DFT results

Q: What does PET-OMAD-S (machine-learned potential) give for Ge4TeSe3 (R3m) (at 8 GPa)?
A: The min. optical phonon freq. at Γ (imag. as negative) is 36.22 cm-1.

Task: estimate the GGA-PBEsol result for zinc-blende AlAs (F-43m) (-0.8% uniaxial strain along [001]).
Answer: min. optical phonon freq. at Γ (imag. as negative) 353.7 cm-1, lattice thermal conductivity (κxx + κyy + κzz)/3 at 300 K 73.77 W/m·K, lattice thermal conductivity perpendicular to the c axis at 300 K 74.25 W/m·K, lattice thermal conductivity parallel to c (300 K) 72.80 W/m·K and average κL at 300 K (isotopically pure) 73.77 W/m·K
As measured, unstrained AlAs (F-43m) has a thermal conductivity of 84 W/(m K) (bulk, approximate value). As measured, unstrained AlAs (sphalerite, F-43m) has a thermal conductivity of 84 W/(m K) (300 K). As measured, unstrained AlAs (zincblende, F-43m) has a thermal conductivity of 91 W/(m K) (298 K).

Task: estimate the PET-OMat-S (machine-learned potential) result for fluorite-type NbH2 (Fm-3m) (-2.4% uniaxial strain along [001]).
Answer: min. optical phonon freq. at Γ (imag. as negative) 1076 cm-1

Q: What does DFT-LDA give for alpha-Ti (#194)?
A: The min. optical phonon freq. at Γ (imag. as negative) is 118.8 cm-1.

Q: What does r²SCAN give for TiSiC2 (#156)?
A: The min. optical phonon freq. at Γ (imag. as negative) is 101.0 cm-1, the average ε∞ is 11.24 and the directionally averaged long-wavelength refractive index is 3.353.

Task: estimate the PET-OMat-S (machine-learned potential) result for VZrC2 (#187).
Answer: min. optical phonon freq. at Γ (imag. as negative) 226.4 cm-1

Task: estimate the RPBE result for HfTiO4 (I-4m2) (+2% uniaxial strain along [001]).
Answer: min. optical phonon freq. at Γ (imag. as negative) -167.0 cm-1

Task: estimate the DFT-LDA result for PbBi2SnO6 (R3).
Answer: min. optical phonon freq. at Γ (imag. as negative) 83.11 cm-1, average ε∞ 6.847, directionally averaged long-wavelength refractive index 2.617 and birefringence Δn (ne − no) -0.104